Laboratory data

Be3P2 (Ia-3, Z = 16) | lab-measured | unit-cell volume 1030 Å³
LiBO2 (γ, I-42d, Z = 4, X-ray diffraction) | lab-measured | unit-cell volume 114.6 Å³